Crystal	Space group	Theory	Result
HfLi3NaS4	P-43m, cubic	r2SCAN	volume of the conventional unit cell 219.2 Å³; number of atoms in the cell 9
Cd3ZnS4	R3m	HSE06	volume of the conventional unit cell (hexagonal axes, 24 atoms) 577.7 Å³